Computed values

Within PET-OMAD-S (machine-learned potential), rock-salt BaS in Fm-3m is found to have a conventional cell volume of 255.5 Å³ and a number of formula units Z of 4.
Within GGA-PBEsol, Sc2ZrIn in Pmm2 is found to have a conventional cell volume (4 atoms) of 89.09 Å³ and a volume per atom of 22.27 Å³.
Within r²SCAN, Ca3LaRh in C2/m is found to have a conventional cell volume (Z = 4) of 704.6 Å³.
Within r²SCAN, Co3(BO3)2 in Pnnm is found to have a conventional cell volume (Z = 2) of 207.0 Å³.
Within PET-MAD-S 1.6 (machine-learned potential), K2Mg3Ga3 in R3m is found to have a conventional cell volume (hexagonal axes, 24 atoms) of 560.4 Å³.
Rb4Au3Cl in Im-3m was studied in r²SCAN+rVV10, where its conventional cell volume (16 atoms) equals 513.8 Å³.
Within r²SCAN, Gd6CmO12 in R-3 is found to have a conventional cell volume (hexagonal axes) of 831.1 Å³ and a number of atoms in the cell of 57.
Within optPBE-vdW, HfWS2Te2 in P3m1 is found to have a conventional cell volume of 151.1 Å³, a number of atoms in the cell of 6 and a volume per atom of 25.18 Å³.
TiSnO4 in I41md was studied in r²SCAN, where its conventional cell volume (Z = 4) equals 270.7 Å³ and its volume per atom equals 11.28 Å³.
Within MACE-MPA-0 (machine-learned potential), ScCu2InO4 in C2/m is found to have a conventional cell volume of 220.0 Å³, a number of atoms in the cell of 16 and a volume per atom of 13.75 Å³.
Within r²SCAN, Y3SbSe3 in Pm-3m is found to have a conventional cell volume (Z = 1) of 203.4 Å³.
Nb3TeI3Cl4 in P3m1 was studied in rev-vdW-DF2, where its conventional cell volume (11 atoms) equals 304.9 Å³ and its volume per atom equals 27.72 Å³.
CuScTiS4 in Imma was studied in GGA-PBE, where its conventional cell volume (Z = 4) equals 534.8 Å³ and its volume per atom equals 19.10 Å³.
Within r²SCANh, SrAg7FeV7F48 in Cm is found to have a conventional cell volume of 1916 Å³ and a number of atoms in the cell of 128.
Within r²SCAN, triiodoborane in P63/m is found to have a conventional cell volume (Z = 2) of 340.1 Å³ and a volume per atom of 42.51 Å³.
Within GGA-PBEsol, NaAlTe2 in I-42d is found to have a conventional cell volume of 528.2 Å³ and a number of atoms in the cell of 16.
Pt3Ag2Cu in P-3m1 was studied in HSE, where its conventional cell volume (6 atoms) equals 91.57 Å³.
Within r²SCAN, ZrSi2O6 in C222 is found to have a conventional cell volume of 306.7 Å³ and a number of atoms in the cell of 18.
Within PET-OMat-S (machine-learned potential), AlTiCN in P4/mmm is found to have a conventional cell volume (Z = 1) of 38.40 Å³.
Within OFR2, A15 Nb3Ge in Pm-3n is found to have a conventional cell volume (8 atoms) of 134.7 Å³.
α-CsSnI3 in Pm-3m was studied in AM05, where its conventional cell volume (5 atoms) equals 236.5 Å³ and its volume per atom equals 47.29 Å³.
Mg6SO3Se2 in P1 was studied in SevenNet-l3i5 (machine-learned potential), where its conventional cell volume equals 214.2 Å³ and its number of formula units Z equals 1.
hafnium(IV) sulfide in Pa-3 was studied in PET-MAD-S 1.6 (machine-learned potential), where its conventional cell volume equals 246.8 Å³ and its number of formula units Z equals 4.
Within DFT-LDA, Heusler Cu2NiSn is found to have a conventional cell volume of 206.0 Å³, a number of formula units Z of 4 and a volume per atom of 12.88 Å³.